Calculations on TmNi2Si2 (I4/mmm) with DFT (r2SCAN) yield a density of states at the Fermi level of 0.60 per eV per atom.
Calculations on Hf5O2N5 (C2/m) with DFT (r2SCAN) yield a density of states at the Fermi level of 0.077 per eV per atom.
Calculations on Y2PtGa (P21/m) with DFT (r2SCAN) yield a density of states at the Fermi level of 0.70 per eV per atom.
With DFT (r2SCAN), we obtain for Hf2NiPt5 (Pbam) a density of states at the Fermi level of 0.062 per eV per atom.
Calculations on Ti2VC2 (C2/m) with DFT (r2SCAN) yield a density of states at the Fermi level of 0.37 per eV per atom.
With DFT (r2SCAN), we obtain for Sr3Mg7Ag2 (R-3m) a density of states at the Fermi level of 0.65 per eV per atom.
With DFT (r2SCAN), we obtain for Y2Ni2Ga (C2/c) a density of states at the Fermi level of 0.72 per eV per atom.
Calculations on YPdAgIn (F-43m) with DFT (r2SCAN) yield a density of states at the Fermi level of 0.53 per eV per atom.